cobalt dioxide (CoO<sub>2</sub>) (I-42d)
functional: r2SCAN+U
unit-cell volume: 229.6 Å³
number of atoms in the cell: 12

1T-PtSe2 (P-3m1)
functional: rVV10
conventional cell volume (3 atoms): 65.34 Å³

scandium diboride (ScB<sub>2</sub>) (Cmmm)
functional: DFT-PBE
cell volume: 60.41 Å³
number of atoms in the cell: 6

Pd<sub>4</sub>P (Pm)
functional: DFT-r2SCAN
unit cell volume (15 atoms): 222.4 Å³
volume per atom: 14.83 Å³

Ca<sub>8</sub>Rh (Fm-3m)
functional: DFT (LDA)
unit cell volume: 1249 Å³
number of atoms in the cell: 36

Cs<sub>2</sub>VPbBr<sub>6</sub> (Fm-3m)
functional: DFT-PBEsol
volume of the unit cell: 1354 Å³
number of atoms in the cell: 40
volume per atom: 33.85 Å³

Sr<sub>2</sub>HfSnO<sub>6</sub> (P4/mmm)
functional: DFT-PBE
unit-cell volume: 140.4 Å³
number of atoms in the cell: 10

CuPt-ordered Ga<sub>2</sub>PAs
functional: GFN1-xTB (tight binding)
cell volume V (hexagonal axes): 277.9 Å³
number of formula units Z: 3

RbLuSe<sub>2</sub> (R-3m)
functional: MACE-MPA-0 (machine-learned potential)
cell volume V (hexagonal axes): 360.5 Å³
number of atoms in the cell: 12

GaAlTeO<sub>6</sub> (Cmmm)
functional: DFT-HSE06
volume of the conventional unit cell (36 atoms): 358.2 Å³

CaYFe<sub>2</sub>O<sub>6</sub> (Pmn2<sub>1</sub>)
functional: r2SCAN+U
volume of the unit cell: 221.4 Å³
number of atoms in the cell: 20

Ti<sub>4</sub>Cu<sub>2</sub>AlPt<sub>3</sub> (Amm2)
functional: EAM (force field)
volume of the conventional unit cell: 305.0 Å³
number of formula units Z: 2